Computed values

the PbGeO3/PbTiO3 heterojunction on a (001) CaTiO3 substrate was studied in a dielectric-dependent hybrid + spin-orbit coupling, where its VBO (PbGeO3 − PbTiO3) equals -0.476 eV, its calculated energy gap of PbGeO3 equals 0.847 eV and its calculated energy gap of PbTiO3 equals 2.16 eV.

the β-Ga2O3/β-Al0.75In0.25GaO3 heterojunction on a (001) β-Ga2O3 substrate was studied in a dielectric-dependent hybrid + spin-orbit coupling (remark: this method failed a lab check: barrier for holes), where its VBO (β-Ga2O3 − β-Al0.75In0.25GaO3) equals 0.0126 eV.

Within a dielectric-dependent hybrid + spin-orbit coupling, PbHfO3/Sr0.5Pb0.5ZrO3 on PbHfO3(001) is found to have a VBO (PbHfO3 − Sr0.5Pb0.5ZrO3) of -0.0458 eV, a calculated energy gap of PbHfO3 of 3.48 eV and a calculated energy gap of Sr0.5Pb0.5ZrO3 of 4.29 eV.

Within a dielectric-dependent hybrid + spin-orbit coupling, the La0.5Bi0.5Sc0.5In0.5O3/KTaO3 heterojunction on a (001) KTaO3 substrate is found to have a VBO (La0.5Bi0.5Sc0.5In0.5O3 − KTaO3) of 0.892 eV, a calculated energy gap of La0.5Bi0.5Sc0.5In0.5O3 of 4.046 eV and a calculated energy gap of KTaO3 of 3.775 eV.

β-Al0.5In0.5GaO3/β-Al0.75Ga1.25O3 on β-Ga2O3(001) was studied in a dielectric-dependent hybrid + spin-orbit coupling (remark: this method failed a lab check: barrier for holes), where its VBO (β-Al0.5In0.5GaO3 − β-Al0.75Ga1.25O3) equals 0.238 eV.

the β-Al0.75In0.5Ga0.75O3/β-(Al0.125Ga0.875)2O3 heterojunction on a (001) β-(Al0.125Ga0.875)2O3 substrate was studied in a dielectric-dependent hybrid + spin-orbit coupling (remark: this method failed a lab check: barrier for holes), where its VBO (β-Al0.75In0.5Ga0.75O3 − β-(Al0.125Ga0.875)2O3) equals 0.141 eV.